With DFT (r2SCAN), we obtain for Cd2Hg2SeTe3 (space group R-3m) a cell volume (hexagonal axes) of 651.7 Å³ and a number of formula units Z of 3.
With DFT (r2SCAN), we obtain for ZrPt2S4Te2 (space group C2/m) a cell volume of 442.1 Å³ and a number of atoms in the cell of 18.
With DFT (PBEsol), we obtain for calcium zinc oxide (CaZn3O4) (space group Pmm2) (remark: doubtful: it relaxed to a cell whose proportions differ from the given one's by over 8%) a cell volume (Z = 1) of 103.6 Å³.
With DFT (r2SCAN), we obtain for SrCaO2 (space group R-3m) a cell volume (hexagonal axes) of 186.5 Å³ and a number of atoms in the cell of 12.
Calculations on intermetallic Ni6CuAgGa4 (space group I4/mmm) with hybrid DFT (HSE06) yield a cell volume of 293.2 Å³ and a number of formula units Z of 2.
Calculations on SiGe (space group P6_3/mmc) with DFT (PBEsol) yield a cell volume of 71.19 Å³ and a number of formula units Z of 2.
Calculations on In4Al2P3Sb3 (space group P3m1) with mBEEF yield a cell volume of 341.0 Å³, a number of atoms in the cell of 12 and a volume per atom of 28.42 Å³.
Calculations on SnTi2S2Se4 (space group C2) with HSE06+D3(BJ) yield a cell volume (18 atoms) of 382.9 Å³.
With DFT (PBEsol), we obtain for platinum tantalum nitride (Pt2Ta4N3) (space group P6_3/mmc) a cell volume (18 atoms) of 223.4 Å³.
Calculations on NdCu9Sn4 (space group I4/mcm) with DFT (r2SCAN) yield a cell volume (56 atoms) of 903.3 Å³.
Calculations on La4GaBiN (space group Cmcm) with r2SCAN+rVV10 yield a cell volume of 822.9 Å³ and a number of atoms in the cell of 28.
With DFT (PBE), we obtain for intermetallic TiW4 (space group C2/m) a cell volume (Z = 2) of 160.6 Å³ and a volume per atom of 16.06 Å³.
Calculations on intermetallic HfPt5Al2 (space group I4/mmm) with DFT (r2SCAN) yield a cell volume (Z = 2) of 242.7 Å³.
With DFT (PBEsol), we obtain for TaTiRu2 (space group P4/mmm) a cell volume (4 atoms) of 59.36 Å³.
Calculations on intermetallic Mg3La3Au2In (space group P-62m) with DFT (r2SCAN) yield a cell volume (Z = 1) of 235.1 Å³.
With r2SCAN+rVV10, we obtain for IrSbTe4 (space group P2_1) a cell volume of 359.9 Å³ and a number of atoms in the cell of 12.
Calculations on intermetallic VMo6 (space group C2/m) with DFT (PBEsol) yield a cell volume of 209.2 Å³ and a number of formula units Z of 2.
Calculations on double perovskite MgLa2GeO6 with PET-OMAD-S (machine-learned potential) yield a cell volume (hexagonal axes) of 357.8 Å³ and a number of formula units Z of 3.
With DFT (r2SCAN), we obtain for scandium aluminum nitride (ScAl3N4) (space group R3m) a cell volume (hexagonal axes) of 273.4 Å³, a number of formula units Z of 3 and a volume per atom of 11.39 Å³.
Calculations on PbSi4C5 (space group Cm) with DFT (PBEsol) yield a cell volume (20 atoms) of 231.6 Å³ and a volume per atom of 11.58 Å³.
With hybrid DFT (HSE06), we obtain for calcium copper sulfide (CaCu2S2) (space group P-3m1) a cell volume of 87.36 Å³ and a number of formula units Z of 1.
Calculations on Sc3In2AlN6 (space group C2/m) with MACE-MPA-0+D3(BJ) (machine-learned potential) yield a cell volume of 269.7 Å³ and a number of formula units Z of 2.
Calculations on thallium silver magnesium fluoride (TlAgMgF6) (space group P4_2nm) with DFT (r2SCAN) yield a cell volume (Z = 2) of 260.1 Å³ and a volume per atom of 14.45 Å³.
With DFT (PBEsol), we obtain for HfLi3AuHg (space group P3m1) a cell volume (6 atoms) of 107.8 Å³.